First-principles data

Formula & Space group & experimental value & Theory & Result \\
\hline
NaScF4 & P4/nbm & - & DFT-PBEsol & ε_∞ 2.37; lowest optical phonon frequency ω_opt(Γ) -57 cm-1; highest zone-centre phonon wavenumber with the longitudinal-optical (LO) correction 608 cm-1 \\
hexagonal lithium zinc antimonide & - & - & DFT-r2SCAN & ε_∞ 14.41; lowest optical phonon frequency ω_opt(Γ) 65 cm-1; highest zone-centre phonon wavenumber with the longitudinal-optical (LO) correction 266 cm-1 \\
VBiBa2O6 & Cmc21, orthorhombic & - & DFT-r2SCAN & ε_∞ 3.61; lowest optical phonon frequency ω_opt(Γ) 55 cm-1; highest zone-centre phonon wavenumber with the longitudinal-optical (LO) correction 867 cm-1; average frequency ω_avg of the polar lattice vibrations 118 cm-1 \\
alpha-PbO2-type magnesium fluoride & - & MgF2 (rutile, P42/mnm): electronic permittivity = 1.91 & DFT-r2SCAN & ε_∞ 1.97; minimum optical vibrational frequency 149 cm-1; highest zone-centre phonon wavenumber with the longitudinal-optical (LO) correction 625 cm-1; reciprocal effective permittivity for polarons (1/ε∞ − 1/ε0) 0.324 \\